Computed values

N-type conduction in SiAs4Se8 (F-43m) was studied in HSE06 with spin–orbit coupling, where its Seebeck coefficient at 600 K (doping 1e+18 per cm³) equals -512 μV/K, its Seebeck coefficient at 600 K (doping 1e+19 per cm³) equals -316 μV/K, its Seebeck coefficient at 600 K (doping 1e+20 per cm³) equals -140 μV/K and its Seebeck coefficient at 600 K (doping 1e+21 per cm³) equals -36 μV/K.
Within HSE06+D3, SbB31N32 (Imm2) is found to have an energy of formation of -1.15 eV/atom.
lithium nickel manganese oxide (LiNiMnO4) (Imma) was studied in r2SCAN+U, where its electron mass in the lightest direction equals 1.68 mₑ, its electron mass in the heaviest direction equals 4.07 mₑ, its density-of-states mass of the electrons equals 3.15 mₑ, its electrons' distance to the next band at their edge equals 0.13 eV, its electrons' least distance to the next band, among the states near their edge equals 0.00 eV and its distance from the electrons' edge to the other spin's equals 1.36 eV.
cesium cadmium uranium telluride (CsCdUTe3) (Cmcm) was studied in r2SCAN+rVV10, where its net moment equals 0.50 μB/atom.
A 2D sheet of barium lead iodide (BaPbI) (R-3m) (1 ML) was studied in r2SCAN+D3(BJ), where its energy of formation equals -1.40 eV/atom.
Within DFT (r2SCAN), a (011) slab of KTaSb2O6 (Pc) (remark: may be polar) is found to have a surface energy of 0.49 J/m2.
A random alloy of Mg0.375Zn0.625SiN2 (Pna21) was studied in DFT (r2SCAN), where its energy of formation equals -1.12 eV/atom.
the Ir (001)/corundum-structured Al2O3 (0001) interface was studied in r2SCAN+rVV10 (remark: this method failed a lab check: a work of adhesion's change between two substrates), where its work of separation equals 1.46 J/m², its work of adhesion (at most twice the metal's surface energy) equals 1.46 J/m² and its contact angle equals 126 degrees.
Within PET-OMat-S (machine-learned potential), Pb2SnZnSe4 (Pm) is found to have an energy of formation of -0.44 eV/atom.
Within DFT (r2SCAN), a (011) slab of CrVO4-type VPO4 (Cmcm) (on: cation) is found to have an adsorption energy of NH3 on a metal or metalloid ion of -1.65 eV.
Within DD-RSH-CAM, RhTeBr (P3m1) is found to have a theoretical band gap of 1.45 eV.
Within r2SCAN+rVV10, Fr6H5I (C2/m) is found to have an energy above hull of 46 meV/atom, a density of 5.35 g/cm³ and a formation energy with spin-orbit coupling of -0.436 eV/atom.
cesium zinc antimonide (Cs4ZnSb2) (R-3m) was studied in r2SCAN+rVV10, where its energy of formation equals -0.59 eV/atom.
the Zr-Ir-Pd compound Zr4Ir3Pd (Pm) was studied in DFT (r2SCAN), where its mean interband ε2 from 800 to 2500 nm equals 36.
Within DFT (r2SCAN), Ra2BiCmO6 (C2/m) is found to have a mean electron mass of 0.29 m_e.
A 2D sheet of hafnium tin platinum selenide (HfSnPtSe6) (R3) (3 ML) was studied in rVV10, where its cleavage energy equals 0.40 J/m2.